crystal & symmetry & functional & gravimetric heat capacity (T = 300 K) [J g⁻¹ K⁻¹] & molar electronic heat capacity C_e [J/(mol K)] \\
\hline
Cu₃Sn & P6₃/mmc, hexagonal & r2SCAN & 0.326 & 0.8 \\